DFT results

Task: estimate the DFT (r2SCAN) result for WVC2 in P-6m2, no. 187.
Answer: elastic constant C13 160.2 GPa, elastic constant C33 844.5 GPa, elastic constant C44 166.6 GPa, direction-averaged ω_p 3.931 eV, intraband plasma frequency ω_p (E ∥ ab) 4.475 eV and intraband plasma energy for polarisation parallel to the c axis 2.512 eV

Q: What does r²SCAN+rVV10 give for MgZr2Br6 in P-3m1, no. 164?
A: The total magnetic moment per atom is 0.0 μB/atom.

Task: estimate the DFT (r2SCAN) result for TiCrAs2 in P-3m1, no. 164.
Answer: total magnetic moment per atom 0.0 μB/atom

Q: What does r²SCAN+rVV10 give for MgIn2S4 in Fd-3m, no. 227?
A: The lowest zone-center optical phonon frequency is 55 cm-1 and the highest optical phonon frequency for q → 0 including the nonanalytic term is 383 cm-1.

Task: estimate the DFT (PBEsol) result for neutral Hf on the Si site (Hf_Si) (6-fold site) in Hf3Si3P8 in C2, no. 5 (28-atom cell, chemical potentials of the pure elements).
Answer: E_form -1.7 eV

Q: What does DFT (PBE) give for Ca3Al2N4 in C2/c, no. 15?
A: The crystallographic density D_x is 3.14 g/cm³, the E_hull (compound itself excluded from the hull) is 11 meV atom⁻¹ and the crystal binding energy relative to isolated atoms is 4.85 eV/atom.
When Ca3Al2N4 (monoclinic, second polymorph) is measured, the density is 3.166 g/cm³ (single crystal, calculated from X-ray cell).

Q: What does DFT (r2SCAN) give for Mg2CoCuAl4 in Amm2, no. 38?
A: The E_f is -0.2 eV/atom.

Task: estimate the DFT (r2SCAN) result for La2Lu2IrAu3 in Pmm2, no. 25 (spin-unpolarized).
Answer: atomic volume 24 Å^3/atom